Calculated properties

r2SCAN predicts that SnAsO4F (space group C2/m) has a conventional cell volume (28 atoms) of 398.6 Å³.
r2SCAN gives CdGaAsSe (space group R3m) a unit cell volume (hexagonal axes, Z = 3) of 306.0 Å³ and a volume per atom of 25.50 Å³.
MACE-MPA-0 (machine-learned potential) gives scheelite LuNbO₄ a cell volume of 293.2 Å³ and a number of atoms in the cell of 24.
MACE-MPA-0+D3(BJ) (machine-learned potential) predicts that SiO₂ (space group C2) has a volume of the conventional unit cell (24 atoms) of 413.0 Å³ and a volume per atom of 17.21 Å³.
PET-MAD-S 1.6+D3(BJ) (machine-learned potential) predicts that CsHg2TlTeSe3 (space group P1) has a cell volume V (8 atoms) of 286.7 Å³.
r2SCAN gives Hf5N5S2 (space group C2/m) a unit cell volume (Z = 2) of 341.5 Å³ and a volume per atom of 14.23 Å³.
r²SCAN+rVV10 gives Ba2IrTaSe6 (space group R-3) a volume of the conventional unit cell (hexagonal axes) of 752.7 Å³ and a number of atoms in the cell of 30.
PBE predicts that Al₂NP (space group R3̄m) has a cell volume V (hexagonal axes, Z = 3) of 144.9 Å³.
rigid-ion Morse (force field) gives SiGeO4 (space group Cmmm) a cell volume V of 106.4 Å³ and a number of formula units Z of 2.
PBEsol gives Y₂Ga₆As₇N (space group Amm2) a volume of the conventional unit cell of 681.8 Å³ and a number of atoms in the cell of 32.
PBE predicts that Ag₇AsS₆ (space group P2₁3) has a unit cell volume (Z = 4) of 1201 Å³ and a volume per atom of 21.45 Å³.
TM predicts that ordered MgAs₀.₅P₃.₅ (space group P1) has a cell volume of 196.1 Å³ and a number of atoms in the cell of 10.